gamma-molybdenum monocarbide (space group P-6m2), under 5 GPa
functional: r²SCAN
density of states within about 0.2 eV of the Fermi level: 0.192 states/eV per atom
mean Fermi velocity: 5.919 10⁵ m/s
Drude plasma energy (mean over directions): 4.224 eV
Drude plasma energy (in the basal plane): 4.400 eV
Drude plasma energy (along c): 3.847 eV
resistivity times mean free path, ρλ (mean over directions): 17.06 10⁻¹⁶ Ω m²

NaCN (sodium cyanide) (space group Imm2)
functional: HSE
calculated least direct gap: 7.10 eV